DFT results

DFT (r2SCAN) run on Mg-Pd-In compound Mg8PdIn2 [No. 139] finished: E_above_hull = 4 meV/atom, E_coh per atom = 2.28 eV atom⁻¹, total DOS at the Fermi energy = 0.31 per eV per atom, unrenormalised electronic heat capacity coefficient = 7.9 mJ/(mol K²), D_calc = 3.72 g/cm^3
PBEsol+DMFT run on Sc-Zr-Co compound Sc2ZrCo3 [No. 123], (101) surface plane, film thickness 11.8 Å finished: electronic specific heat coefficient Cel/T = 23.130 mJ/(mol K²)
PET-MAD, harmonic, at constant volume, on a structure that the potential relaxed and DFT didn't run on PtIn2GeS5 [No. 63] finished: harmonic vibrational heat capacity at T = 298 K using a machine-learning force field (MLFF) = 204.3 J/(mol K)
r²SCAN+rVV10 run on C8H8Cl2CoN2S2 [No. 15] finished: 50 K vibrational entropy = 41 J/(mol K), 100 K vibrational entropy = 108 J/(mol K), 200 K vibrational entropy = 218 J/(mol K), 298 K vibrational entropy = 313 J/(mol K), 600 K vibrational entropy = 540 J/(mol K), 1000 K vibrational entropy = 761 J/(mol K)
PBEsol+DMFT run on Ni-Ag-Cu-In compound NiAgCu2In2 [No. 156] finished: electronic specific heat coefficient Cel/T = 4.710 mJ/(mol K²)
DFT (r2SCAN) run on Au-Sn compound AuSn [No. 63] finished: E_above_hull = 53 meV/atom, E_coh per atom = 3.42 eV atom⁻¹, total DOS at the Fermi energy = 0.43 per eV per atom, unrenormalised electronic heat capacity coefficient = 2.04 mJ/(mol K²), D_calc = 11.84 g/cm^3, formation energy E_f calculated with spin–orbit coupling (SOC) = -0.075 eV atom⁻¹ [experiment: AuSn (NiAs type, P63/mmc): density = 11.6 g/cm³; AuSn (nickel arsenide structure, P63/mmc): formation enthalpy = -31 kJ/mol]
DFT (r2SCAN) run on Dy-Pd-Zn compound DyPdZn [No. 189] finished: E_above_hull = 12 meV/atom, total DOS at the Fermi energy = 0.69 per eV per atom, unrenormalised electronic heat capacity coefficient = 4.86 mJ/(mol K²), D_calc = 9.60 g/cm^3
DFT (r2SCAN) run on Yb2Ni21B6 (ytterbium nickel boride) [No. 225] finished: E_above_hull = 16 meV/atom, E_coh per atom = 5.07 eV atom⁻¹, total DOS at the Fermi energy = 0.84 per eV per atom, unrenormalised electronic heat capacity coefficient = 57.7 mJ/(mol K²), D_calc = 9.28 g/cm^3, formation energy E_f calculated with spin–orbit coupling (SOC) = -0.287 eV atom⁻¹